compound & method & result \\
\hline
Pmmn Ag$_3$Sn(001) grown on I4/mmm Ca$_4$Sb$_2$O(001) & r²SCAN+rVV10 & minimum distance across the interface d$_{min}$ 2.82 Å; interface dipole barrier 0.980 eV \\
Pnma PtSi(101) grown on P$\bar{6}$m2 InSe(0001) & r²SCAN+rVV10 & minimum distance across the interface d$_{min}$ 2.67 Å; interface dipole barrier 0.420 eV \\
Pm$\bar{3}$m SrMg(110) grown on Fd$\bar{3}$m MgAl$_2$O$_4$(110) & r²SCAN+rVV10 & minimum distance across the interface d$_{min}$ 2.03 Å; interface dipole barrier -0.0399 eV \\
Pm$\bar{3}$m Ti$_3$AlN(100) grown on Fm$\bar{3}$m MgO(100) & r²SCAN+rVV10 & minimum distance across the interface d$_{min}$ 2.08 Å; interface dipole barrier 2.03 eV \\
R-3c Ti2O3(0001) on P21/c As2Se3(010) & r²SCAN+rVV10 & minimum distance across the interface d$_{min}$ 2.54 Å; interface dipole barrier -0.84 eV \\
Pm$\bar{3}$m NdZn(110) grown on Pn$\bar{3}$m Cu$_2$O(110) & r²SCAN+rVV10 & minimum distance across the interface d$_{min}$ 2.22 Å; interface dipole barrier -0.67 eV \\
R$\bar{3}$ Pd$_{20}$Te$_7$(11$\bar{2}$0) grown on C2/c Ta$_2$O$_5$(110) & r²SCAN+rVV10 & minimum distance across the interface d$_{min}$ 2.18 Å; interface dipole barrier 0.13 eV \\
Im$\bar{3}$m Na(110) grown on I4$_1$/amd ScVO$_4$(100) & r²SCAN+rVV10 & minimum distance across the interface d$_{min}$ 2.27 Å; interface dipole barrier -1.94 eV \\
I4/mmm TiAl$_3$(112) grown on Pm$\bar{3}$m Sr$_3$BiN(100) & r²SCAN+rVV10 & minimum distance across the interface d$_{min}$ 1.84 Å; interface dipole barrier 2.42 eV \\
P6$_3$/mmc La(0001) grown on P6$_3$/mmc SrIn$_2$P$_2$(0001) & r²SCAN+rVV10 & minimum distance across the interface d$_{min}$ 3.21 Å; interface dipole barrier -0.782 eV \\
P6/mmm ZrB2(0001) on P63/mmc Li3P(0001) & r²SCAN+rVV10 & minimum distance across the interface d$_{min}$ 2.02 Å; interface dipole barrier 3.17 eV \\
P6$_3$/mmc Ti$_2$AlC(0001) grown on Pnma MoO$_3$(100) & r²SCAN+rVV10 & minimum distance across the interface d$_{min}$ 1.95 Å; interface dipole barrier -1.69 eV \\
P2$_1$3 PdGa(100) grown on C2/m In$_2$Si$_2$O$_7$(010) & r²SCAN+rVV10 & minimum distance across the interface d$_{min}$ 1.86 Å; interface dipole barrier -0.04 eV \\
Im$\bar{3}$m Na(110) grown on Pm$\bar{3}$m RbCaF$_3$(110) & r²SCAN+rVV10 & minimum distance across the interface d$_{min}$ 2.18 Å; interface dipole barrier 0.551 eV \\
Fd$\bar{3}$m LiZn(110) grown on Cmc2$_1$ Y$_3$GaO$_6$(110) & r²SCAN+rVV10 & minimum distance across the interface d$_{min}$ 1.87 Å; interface dipole barrier 1.87 eV \\
Fm$\bar{3}$m Pd(111) grown on R$\bar{3}$m Ba$_3$P$_2$O$_8$(0001), coincidence cell 2 & r²SCAN+rVV10 & minimum distance across the interface d$_{min}$ 2.97 Å; interface dipole barrier 1.80 eV \\
P6$_3$/mmc Tm(10$\bar{1}$0) grown on Fm$\bar{3}$m CaS(100) & r²SCAN+rVV10 & minimum distance across the interface d$_{min}$ 2.73 Å; interface dipole barrier 1.42 eV \\
I4$_1$md NbAs(001) grown on I4/mmm Ca$_2$ZnN$_2$(001) & r²SCAN+rVV10 & minimum distance across the interface d$_{min}$ 2.01 Å \\
P3$_2$21 SiO$_2$(10$\bar{1}$0) grown on P4$_2$/mnm SnO$_2$(100) & r²SCAN+rVV10 & minimum distance across the interface d$_{min}$ 1.66 Å \\
P-421c Pd4Se(001) on I41md NbP(001) & r²SCAN+rVV10 & minimum distance across the interface d$_{min}$ 2.45 Å \\
Fm-3m YH2(111) on F-43m ZnS(111)A, fit 2 & r²SCAN+rVV10 & minimum distance across the interface d$_{min}$ 2.49 Å; interface dipole barrier -2.17 eV \\
R3m NiS(11$\bar{2}$0) grown on C2/m Y$_2$Si$_2$O$_7$(110) & r²SCAN+rVV10 & minimum distance across the interface d$_{min}$ 2.03 Å; interface dipole barrier 1.42 eV \\
Pm$\bar{3}$m YbIn(110) grown on F$\bar{4}$3m GaP(110) & r²SCAN+rVV10 & minimum distance across the interface d$_{min}$ 2.86 Å; interface dipole barrier -0.85 eV \\
P$\bar{6}$m2 ZrTe(10$\bar{1}$1) grown on P4$_2$/mnm MgF$_2$(101), coincidence cell 2 & r²SCAN+rVV10 & minimum distance across the interface d$_{min}$ 2.18 Å; interface dipole barrier 0.189 eV \\
Fd$\bar{3}$m MgAl$_2$O$_4$(100) grown on Amm2 BaTiO$_3$(100) & r²SCAN+rVV10 & minimum distance across the interface d$_{min}$ 1.77 Å \\
Pnma PtSi(100) grown on R$\bar{3}$m Ba$_3$Nb$_2$O$_8$(0001) & r²SCAN+rVV10 & minimum distance across the interface d$_{min}$ 1.77 Å \\
Fm-3m TbTe(100) on P41212 SiO2(001) & r²SCAN+rVV10 & minimum distance across the interface d$_{min}$ 2.03 Å \\
P6$_3$/mmc Ti(10$\bar{1}$1) grown on P4/mmm FePt(101) & r²SCAN+rVV10 & minimum distance across the interface d$_{min}$ 2.34 Å \\
Fm$\bar{3}$m Ca(111) grown on Cmcm AgCuS(100) & r²SCAN+rVV10 & minimum distance across the interface d$_{min}$ 2.58 Å; interface dipole barrier -1.88 eV \\
Pm-3m HfIr3(100) on Fm-3m PbSe(100) & r²SCAN+rVV10 & minimum distance across the interface d$_{min}$ 2.50 Å; interface dipole barrier 0.742 eV \\
R$\bar{3}$c TeO$_3$(10$\bar{1}$1) grown on Fd$\bar{3}$m Si(111) & r²SCAN+rVV10 & minimum distance across the interface d$_{min}$ 1.60 Å \\
I$\bar{4}$2d SiO$_2$(100) grown on Ia$\bar{3}$ Sc$_2$O$_3$(110) & r²SCAN+rVV10 & minimum distance across the interface d$_{min}$ 1.63 Å \\